Mg3V2O5 (space group P21/m) by r²SCAN+U -> formation energy -2.64 eV/atom